{"compound": "Na2BaFeV2O8", "space_group": "C2/m", "method": "r2SCAN+U shifted to the HSE06 gap", "refractive index at 27° from [001] at a wavelength of 589 nm": 2.10, "refractive index along the b axis at 589 nm": 2.10, "real part of the refractive index at 589 nm with the electric field 27° off the a axis": 2.17}